First-principles data

With r²SCAN, we obtain for ErOs2Si2 (I4/mmm) a plasma frequency of 4.8 eV, an rms Fermi velocity √⟨v_F²⟩ of 0.54 ×10⁶ m/s, a density of states at the Fermi level for both spins of 0.50 per eV per atom, an electron-phonon interaction constant λel-ph of 0.36, an electron–phonon transport coupling constant λtr of 0.39 and a phonon energy at 50% of the integrated transport EPC strength λtr of 13 meV.
With r²SCAN, we obtain for ZrCuSiP (P4/nmm) a plasma frequency of 3.3 eV, an rms Fermi velocity √⟨v_F²⟩ of 0.67 ×10⁶ m/s, a density of states at the Fermi level for both spins of 0.14 per eV per atom, an electron-phonon interaction constant λel-ph of 0.16, an electron–phonon transport coupling constant λtr of 0.16 and a phonon energy at 50% of the integrated transport EPC strength λtr of 35 meV.
Calculations on TaIrGa (P-62m) with PBEsol + SOC yield a plasma frequency along the a axis of 2.4 eV and a c-axis plasma frequency of 4.3 eV.
With PBEsol + SOC, we obtain for Mg4Ir2GeSi (P-6m2) a plasma frequency of 4.8 eV, an rms Fermi velocity √⟨v_F²⟩ of 0.76 ×10⁶ m/s, a ħω_ln of 17 meV, an α²F(ω)/ω-weighted RMS phonon energy of 24 meV, an electron-phonon coupling constant λ times mean square phonon energy of 150 meV² and a phonon energy at 50% of the integrated e-ph coupling strength λ of 15 meV.
Calculations on Ta2V3Si (P63/mmc) with r²SCAN yield a plasma frequency of 3.4 eV, an rms Fermi velocity √⟨v_F²⟩ of 0.28 ×10⁶ m/s, a ħω_ln of 19 meV, an α²F(ω)/ω-weighted RMS phonon energy of 23 meV, an electron-phonon coupling constant λ times mean square phonon energy of 460 meV² and a phonon energy at 50% of the integrated e-ph coupling strength λ of 22 meV.
With r²SCAN, we obtain for LaNi2Al3 (Cmcm) a plasma frequency along the a axis of 3.8 eV, an ωp (E ∥ b) of 3.2 eV and a c-axis plasma frequency of 3.0 eV.
With r²SCAN, we obtain for LaMgPdGe2 (I-4m2) a plasma frequency of 3.9 eV, an rms Fermi velocity √⟨v_F²⟩ of 0.66 ×10⁶ m/s, a density of states at the Fermi level for both spins of 0.27 per eV per atom, an electron-phonon interaction constant λel-ph of 0.27, an electron–phonon transport coupling constant λtr of 0.27 and a phonon energy at 50% of the integrated transport EPC strength λtr of 13 meV.
With r²SCAN, we obtain for Zr6RuSb2 (P-62m) a plasma frequency of 3.0 eV, an rms Fermi velocity √⟨v_F²⟩ of 0.28 ×10⁶ m/s, a ħω_ln of 12 meV, an α²F(ω)/ω-weighted RMS phonon energy of 14 meV, an electron-phonon coupling constant λ times mean square phonon energy of 180 meV² and a phonon energy at 50% of the integrated e-ph coupling strength λ of 11 meV.